Simulation summary

compound & symmetry & theory & remark & net moment per formula unit [μB] \\
\hline
ScTi2AsO6 & R3 & HSE06 hybrid DFT & another spin order may be lower & 2.0 \\